Calculated properties

When the Pb_{In} defect in ScZrIn (P6_3/mmc, #194) (substitution level 1/12) is calculated with BEEF-vdW (remark: doubtful: it includes the strain energy of another functional's geometry), the substitutional energy is 0.05 eV.